Calculated properties

At the optB88-vdW level, ZrBa₂Li₂Se₃S₂ (space group #12) (remark: doubtful: it includes the strain energy of another functional's geometry) shows an alloy formation enthalpy from the C2/m parent compounds Li₂Ba₂ZrS₅ and Li₂Ba₂ZrSe₅ of 15.04 meV/atom.